Simulation summary

Compound; Symmetry; Theory; Result
iron cobalt indium silicide Fe₂Co₄InSi; R-3m, rhombohedral; MACE-MPA-0 (machine-learned potential); "unit cell volume (hexagonal axes) 292.6 Å³; number of atoms in the cell 24"
delafossite copper aluminum oxide; R-3m, rhombohedral; r²SCAN; unit cell volume (hexagonal axes, 12 atoms) 118.8 Å³
BiSbTe₃; R3m, rhombohedral; DFT-LDA; "unit cell volume (hexagonal axes) 470.3 Å³; number of formula units Z 3; volume per atom 31.36 Å³"
MgHgSi₂O₆; R3, rhombohedral; MACE-MPA-0 (machine-learned potential); "unit cell volume (hexagonal axes) 305.8 Å³; number of atoms in the cell 30; volume per atom 10.19 Å³"